Calculated properties

With rVV10, we obtain for trigonal Nb1 S6 Sn2 [P-3m1] a conventional cell volume of 201.2 Å³ and a number of formula units Z of 1.
With r²SCAN, we obtain for SmRhZn [Pnma] a conventional cell volume of 232.1 Å³ and a number of formula units Z of 4.
Calculations on orthorhombic Al1 Cu1 Rh2 [Pmm2] with GGA-PBE yield a conventional cell volume (4 atoms) of 54.40 Å³.
Calculations on PtCu2Au7AlO2 [R3m] with r2SCAN+rVV10 yield a conventional cell volume (hexagonal axes) of 561.2 Å³, a number of formula units Z of 3 and a volume per atom of 14.39 Å³.
With GGA-PBEsol, we obtain for tetragonal K3 Rh1 Sn1 [P4/nmm] a conventional cell volume (Z = 2) of 441.1 Å³.
With r²SCAN, we obtain for cubic Al1 Sn1 V6 [Pm-3] a conventional cell volume of 114.8 Å³, a number of atoms in the cell of 8 and a volume per atom of 14.35 Å³.
With rev-vdW-DF2, we obtain for trigonal Hf4 S5 Se1 Te2 [P3m1] a conventional cell volume of 288.7 Å³ and a number of formula units Z of 1.
Calculations on trigonal Mg1 Pb1 Se3 Zn1 [P3m1] with r²SCAN yield a conventional cell volume (6 atoms) of 136.1 Å³ and a volume per atom of 22.68 Å³.
Calculations on cubic V2 W1 [Fd-3m] with r²SCAN yield a conventional cell volume (Z = 8) of 337.4 Å³.
Calculations on tetragonal Cr1 Fe1 Ni6 [P4/mmm] with r²SCAN yield a conventional cell volume of 87.84 Å³ and a number of formula units Z of 1.
Calculations on tetragonal Pd2 Zn2 Zr1 [P4/mbm] with r²SCAN yield a conventional cell volume of 156.9 Å³ and a number of atoms in the cell of 10.
Calculations on orthorhombic silicon disulfide [Ibam] with HSE yield a conventional cell volume of 901.5 Å³ and a number of formula units Z of 12.
With r²SCAN, we obtain for LaCeO2 [P-4m2] a conventional cell volume of 86.28 Å³ and a number of formula units Z of 1.
Calculations on Th2N2Te [I4/mmm] with r2SCAN+rVV10 yield a conventional cell volume of 218.6 Å³, a number of atoms in the cell of 10 and a volume per atom of 21.86 Å³.
With r²SCAN, we obtain for W [Pm-3n] a conventional cell volume (8 atoms) of 129.4 Å³.
With r²SCAN, we obtain for hexagonal Sn2 Ta1 [P6222] a conventional cell volume of 185.0 Å³ and a number of atoms in the cell of 9.
Calculations on rhombohedral Ni1 Si4 Ti1 [R-3m] with GGA-PBEsol yield a conventional cell volume (hexagonal axes) of 260.0 Å³ and a number of atoms in the cell of 18.
Calculations on triclinic Cu2 S2 Se2 Sn1 Zn1 [P1] with rev-vdW-DF2 yield a conventional cell volume (8 atoms) of 177.4 Å³ and a volume per atom of 22.18 Å³.
With r²SCAN, we obtain for monoclinic Ag1 S5 Y6 [C2/m] a conventional cell volume of 525.6 Å³, a number of atoms in the cell of 24 and a volume per atom of 21.90 Å³.
With r²SCAN, we obtain for WMo2 [C2/m] a conventional cell volume (Z = 4) of 188.8 Å³ and a volume per atom of 15.73 Å³.
With PET-OMAD-S (machine-learned potential), we obtain for monoclinic As1 I3 Zn3 [Pm] a conventional cell volume (Z = 1) of 211.1 Å³ and a volume per atom of 30.15 Å³.
With r²SCAN, we obtain for tetragonal Ba1 Sc1 Zn2 [P4/mmm] a conventional cell volume of 98.28 Å³ and a number of atoms in the cell of 4.
Calculations on beta-tin selenide with r2SCAN+rVV10 yield a conventional cell volume of 212.4 Å³ and a number of formula units Z of 4.
With r²SCAN, we obtain for monoclinic Cu1 P1 Zn1 [C2] a conventional cell volume of 186.5 Å³ and a number of formula units Z of 4.
With B3LYP, we obtain for rock-salt cobalt(II) oxide [Fm-3m] a conventional cell volume of 79.20 Å³ and a number of formula units Z of 4.
Calculations on Ga3AlP4 [I-42m] with r²SCAN yield a conventional cell volume of 324.5 Å³ and a number of formula units Z of 2.
With r²SCAN, we obtain for monoclinic Pb8 S4 Se3 Te1 [Pm] a conventional cell volume of 460.7 Å³ and a number of formula units Z of 1.
With r2SCAN+rVV10, we obtain for Rb2AuBi [Cmcm] a conventional cell volume of 610.6 Å³ and a number of formula units Z of 4.
With r2SCAN+rVV10, we obtain for rhombohedral N1 S3 Sn1 [R-3] a conventional cell volume (hexagonal axes) of 599.4 Å³, a number of atoms in the cell of 30 and a volume per atom of 19.98 Å³.
With GGA-PBE, we obtain for α-silicon nitride a conventional cell volume of 298.9 Å³ and a number of formula units Z of 4.
Calculations on rhombohedral C3 Hf1 N6 Sr1 [R3] with PET-OMAD-S (machine-learned potential) yield a conventional cell volume (hexagonal axes) of 525.7 Å³, a number of formula units Z of 3 and a volume per atom of 15.93 Å³.
Calculations on orthorhombic Al1 Ga3 Pt10 Y2 [Amm2] with r²SCAN yield a conventional cell volume (32 atoms) of 510.3 Å³ and a volume per atom of 15.95 Å³.